Calculated properties

GeSiCSn in No. 160 / PET-OMAD-S (machine-learned potential) / unit cell volume (hexagonal axes) 219.8 Å³ / number of atoms in the cell 12 / volume per atom 18.32 Å³
Y4CS2 in No. 65 / DFT-r2SCAN / unit cell volume (14 atoms) 317.7 Å³